At the MACE-MPA-0 (machine-learned potential) level, CdZnSSe in Pmn21, #31 shows a V/N of 25.0 A^3/atom.

At the MS-B86bl level, Ba2Ag4InSn3 in P-4m2, #115 shows a V/N of 26.7 A^3/atom.

At the r²SCAN level, BaIrZnIn in R3m, #160 shows a V/N of 26.1 A^3/atom.

At the PET-OMAD-S (machine-learned potential) level, Cu2ZrS3 in Cc, #9 shows a V/N of 19.2 A^3/atom.

According to r²SCAN, Ca2Cu4GeP3 in P-4m2, #115 has a V/N of 16.0 A^3/atom.

At the r2SCANh level, Ge7Si in P63mc, #186 shows a V/N of 22.2 A^3/atom.

According to r²SCAN, Zn3Ti2Se3S4 in P-3, #147 has a V/N of 23.0 A^3/atom.

At the r²SCAN level, Zr2CuZn2 in C2/m shows a V/N of 17.3 A^3/atom.